{"formula": "MnFeV4O12", "sg": "C2, no. 5", "xc": "r²SCAN+U and HSE06", "second-order elastic constant C46 [GPa]": 2.1}
{"formula": "Sr2PtAu", "sg": "Amm2, no. 38", "xc": "r²SCAN", "second-order elastic constant C11 [GPa]": 77.1, "second-order elastic constant C12 [GPa]": 38.9, "second-order elastic constant C13 [GPa]": 42.1, "second-order elastic constant C22 [GPa]": 70.5, "second-order elastic constant C23 [GPa]": 30.9, "second-order elastic constant C33 [GPa]": 84.7}